Simulation summary

Q: What does DFT (r2SCAN) give for Zr2NbPt (space group P4/mmm)?
A: The small-sphere absorption in water over the 400–700 nm range is 15 μm²/μm³ and the small-sphere absorption in water over the 700–1350 nm range is 3.5 μm²/μm³.

Task: estimate the r²SCAN with HSE06 band edges result for a germanium-for-boron substitution (Ge(B)) in Cd2B2O5 (space group P-1) (2i site at (0.33, 0.33, 0.66)).
Answer: zero-phonon transition energy for hole capture by the q = -1 defect 2.85 eV, Franck-Condon shift d_FC for capture of a hole by a center of charge -1 1.08 eV, average phonon energy for hole capture in charge state -1 67 meV, S (Huang–Rhys, lower bound) for h⁺ capture at q = -1 16.1 and emission maximum assuming radiative hole capture by a center of charge -1 1.78 eV

Task: estimate the SevenNet-0 (machine-learned potential) result for CaSr3Zn2 (space group P4mm).
Answer: volume 36.6 Å^3/atom

Task: estimate the DFT (r2SCAN) result for the Ta2NbCo3Si3(010) surface (space group Imm2) (NM calculation) (remark: may be polar).
Answer: surface formation energy 2.95 J m⁻²

Task: estimate the HSE06+SOC result for electrons in InSbSe2 (space group R-3m).
Answer: Seebeck coefficient at room temperature and a carrier concentration of 1e+18 cm⁻³ -4 μV K⁻¹, Seebeck coefficient at room temperature and a carrier concentration of 1e+19 cm⁻³ -16 μV K⁻¹, Seebeck coefficient at room temperature and a carrier concentration of 1e+20 cm⁻³ -62 μV K⁻¹ and Seebeck coefficient at room temperature and a carrier concentration of 1e+21 cm⁻³ -29 μV K⁻¹

Q: What does r²SCAN+U give for CdNpVO6 (space group C2/c)?
A: The size of the spin moment per neptunium atom with spin-orbit interaction included is 1.48 Bohr magnetons.

Task: estimate the DFT (r2SCAN) result for a neutral nitrogen-site vacancy (V(N)) in Ti2ON2 (space group P1).
Answer: vacancy-induced Δμ_tot 0.00 Bohr magnetons

Q: What does DFT (r2SCAN) give for Sc4NiRh2Au (space group R-3m)?
A: The bulk modulus is 130 GPa.

Task: estimate the DFT (r2SCAN) result for ScFeAl4 (space group Pmma).
Answer: DOS(E_F) 0.37 per eV per atom

Q: What does r²SCAN+U+rVV10 give for Ag6NiCl12 (space group R-3)?
A: The Ag 4d contribution to N(E_F) in states per eV per Ag atom is 0.50, the Ni 3d contribution to N(E_F) in states per eV per Ni atom is 0.13 and the Cl 3p contribution to N(E_F) in states per eV per Cl atom is 0.44.

Task: estimate the DFT (r2SCAN) result for HfTiAu6 (space group Pmm2).
Answer: logarithmic volume derivative of the magnetic moment 3.60 and B 163 GPa

Task: estimate the DFT (PBEsol) result for Sr2MnO3 (space group Immm) (+1% strain applied along the [010] axis).
Answer: density of states within about 0.2 eV of the Fermi energy 0.188 states/eV per atom, spin polarization P close to the Fermi level -21.95 %, maximum local spin moment 2.787 Bohr magnetons, elastic strain energy 0.957 meV per atom and tension-positive uniaxial stress 1.960 GPa

Q: What does r²SCAN+SOC give for Cu2WO4 (space group P-1) (remark: The undoped crystal's own electrons and holes change the coefficient by 10 μV/K or more up to 10¹⁹ per cm³ at 900 K, and the second set's often at heavier doping and lower temperature too. Those values, of which some even have their sign reversed, hang on the gap, and on giving electrons and holes the same relaxation time. r2SCAN usually makes a gap too narrow. HSE06 gives these bands a gap of 2.29 eV; The holes are so heavy that they may hop rather than move in bands, which the calculation assumes)?
A: The intrinsic Seebeck coefficient at 600 K with DOS scattering is -725 μV K⁻¹ and the intrinsic Seebeck coefficient at 900 K with DOS scattering is -536 μV K⁻¹.

Task: estimate the r²SCAN+rVV10 with HSE06 band edges result for the GdScO3(100)/La2Zr2O7(110) heterojunction (remark: 4f levels left out).
Answer: valence-band offset (GdScO3 minus La2Zr2O7) -0.39 eV and conduction-band offset (GdScO3 minus La2Zr2O7) 0.34 eV

Task: estimate the hybrid DFT (HSE06) result for Tl2RuBr2F4 (space group P-1).
Answer: theoretical energy gap 1.70 eV

Task: estimate the r²SCAN+SOC result for Ta2Co2RuIrZn2 (space group P-4m2).
Answer: orbital magnetic moment of ruthenium with spins along c 0.009 Bohr magnetons and m_L(Ta) with spins along the a direction 0.000 Bohr magnetons

Task: estimate the DFT (r2SCAN) result for NaLuP2S6 (space group P-1).
Answer: u_rms(Na) along a at 298 K 0.177 Å, √⟨u_b²⟩ of Na at 298 K 0.179 Å, rms displacement of Na along c at 298 K 0.238 Å, u_rms(Lu) along a at 298 K 0.126 Å, √⟨u_b²⟩ of Lu at 298 K 0.108 Å and rms displacement of Lu along c at 298 K 0.144 Å

Task: estimate the r²SCAN+rVV10 result for GeTeSe (space group P21/m) (temp. 300 K).
Answer: upper cut-off frequency enclosing 50% of the integrated spectral thermal conductivity κ(ω) 36 1/cm and upper cut-off frequency enclosing 90% of the integrated spectral thermal conductivity κ(ω) 100 1/cm

Task: estimate the DFT (r2SCAN) result for CuInSeS (space group Cc) (remark: without LO-TO splitting).
Answer: highest Γ-point phonon frequency 303 1/cm

Q: What does DFT (r2SCAN) give for Li3Pt4Ge (space group I4/mmm)?
A: The theoretical energy gap is 0.00 eV.

Task: estimate the DFT (r2SCAN) result for AgAlSiO4 (space group R3c).
Answer: self-trapping energy of the electron polaron 1.03 eV, separation between the self-trapped electron level and the bottom of the conduction band 2.81 eV and E_CBM − E_level for an electron self-trapped on silver 2.81 eV

Q: What does DFT (r2SCAN) give for V12Al3Sb (space group Pmmm)?
A: The distance between nearest vanadium atoms is 2.29 Å, the V–Al nearest-neighbor distance is 2.65 Å and the V–Sb nearest-neighbor distance is 2.73 Å.

Task: estimate the DFT (r2SCAN) result for LaNiN3 (space group C2/m).
Answer: Pugh ratio (K/G) 3.15, longitudinal acoustic velocity 4.44 km/s, transverse speed of sound 2.10 km/s, average sound velocity 2.36 km/s, Debye temperature θ_D 279 K and theoretical minimum κ_L 0.76 W m⁻¹ K⁻¹

Q: What does DFT (r2SCAN) give for ScZrPd2Zn2 (space group P-3m1)?
A: The position of the reflectivity dip is 420 nm and the reflectivity at the dip is 45 %.